DFT results

According to r2SCAN with the gap of HSE06, with independent particles, rhombohedral ZnAs2Br2 (space group R-3m) has a k_film(193 nm) of 1.84 and a refractive index n of the film at 193 nm of 2.31. According to r2SCAN+rVV10, with independent particles, Ta5Se8 (space group C2/m) has a k_film(193 nm) of 2.03, a refractive index n of the film at 193 nm of 2.25 and a thickness needed to block 193 nm light to OD 3 of 51 nm.